Within hybrid DFT (HSE06), a (10-10) slab of ZrAuIn (P-62m, hexagonal) (6.2 Å thick) (remark: doubtful: it includes the strain energy of another functional's geometry) is found to have a surface formation energy of 1.66 J/m2.